Computed values

rhombohedral NaInSe2(10-11)/tetragonal Sm2O2Te(101) junction | r²SCAN+rVV10 | work of separation W_sep 0.867 J m-2 | smallest cross-interface atomic separation 2.25 Å | interfacial dipole shift 0.621 eV
cubic LaMg(100)/tetragonal Co2B(101) junction | r²SCAN+rVV10 | work of separation W_sep 3.34 J m-2 | smallest cross-interface atomic separation 2.60 Å | Φ(film) − Φ(substrate) -2.00 eV
P63/mmc MoSe2(0001) on I-42m Ag2ZnSnS4(001) | r²SCAN+rVV10 | work of separation W_sep 0.406 J m-2 | smallest cross-interface atomic separation 2.72 Å | interfacial dipole shift -0.470 eV
Pb(001) on β-gallia-type Al2O3(100) | r²SCAN+rVV10 (remark: this method failed a lab check: a work of adhesion's change between two substrates) | work of separation W_sep 0.33 J m-2 | work of adhesion Wad (at most 2γ_metal) 0.33 J m-2 | angle of contact 107 °; vs expt.: Pb on Al2O3 (α): work of adhesion 0.19 J/m² ((0001) face, liquid metal, in Ar + H2, sessile drop contact angle)
orthorhombic BaH2(100)/orthorhombic ZnSb(100) junction | r²SCAN+rVV10 | work of separation W_sep 1.04 J m-2 | smallest cross-interface atomic separation 1.71 Å | interfacial dipole shift -1.01 eV
hexagonal CdS(10-10)/orthorhombic AlInN2(110) [wurtzite (10-10)] junction | r²SCAN+rVV10 | work of separation W_sep 0.98 J m-2 | smallest cross-interface atomic separation 1.80 Å | interfacial dipole shift 1.13 eV
C2/m CuAl(001) on P4/nmm SnO(001) | r²SCAN+rVV10 (remark: this method failed a lab check: work of separation) | work of separation W_sep 1.03 J m-2
hexagonal Co(0001)/cubic GaP(111)B junction | r²SCAN+rVV10 (remark: this method failed a lab check: work of separation) | work of separation W_sep 2.90 J m-2
hexagonal Hf(0001)/monoclinic SrGa4O7(100) junction | r²SCAN+rVV10 (remark: this method failed a lab check: work of separation) | work of separation W_sep 3.58 J m-2
Fm-3m Ni(111) on P63/mmc Re(0001) | r²SCAN+rVV10 | work of separation W_sep 4.78 J m-2 | smallest cross-interface atomic separation 2.41 Å | Φ(film) − Φ(substrate) 0.03 eV
tetragonal Rb2HgO2(001)/cubic InSb(100) junction | r²SCAN+rVV10 | work of separation W_sep 0.19 J m-2 | smallest cross-interface atomic separation 3.82 Å | interfacial dipole shift -0.71 eV
hexagonal Pt2B(0001)/fcc Cu(111) junction | r²SCAN+rVV10 | work of separation W_sep 3.90 J m-2 | smallest cross-interface atomic separation 2.46 Å | Φ(film) − Φ(substrate) 0.502 eV
cubic CdS(110)/orthorhombic ScAlN2(010) [wurtzite (10-10)] junction | r²SCAN+rVV10 | work of separation W_sep 1.46 J m-2 | smallest cross-interface atomic separation 2.16 Å | interfacial dipole shift 1.87 eV
tetragonal Nb5Si3(100)/AlB2-type ThNi2(10-11) junction | r²SCAN+rVV10 | work of separation W_sep 3.53 J m-2 | smallest cross-interface atomic separation 2.24 Å | Φ(film) − Φ(substrate) 1.04 eV
Fm-3m HfN(100) on Fm-3m ZrC(100) | r²SCAN+rVV10 | work of separation W_sep 4.48 J m-2 | smallest cross-interface atomic separation 2.22 Å | Φ(film) − Φ(substrate) -1.74 eV
orthorhombic Si2CN4(100)/trigonal CaMg2Bi2(0001) junction | r²SCAN+rVV10 | work of separation W_sep 1.12 J m-2 | smallest cross-interface atomic separation 1.98 Å | interfacial dipole shift 1.27 eV